First-principles data

Q: What does r²SCAN with HSE06 band edges give for Sb on CdS(000-1) (remark: this method failed a lab check: a barrier's change between two contacts on one III–V crystal; this method failed a lab check: a barrier's change between two nitrides or other such compounds on Si or Ge)?
A: The barrier height ΦBn is 1.34 eV and the barrier height ΦBp is 0.820 eV.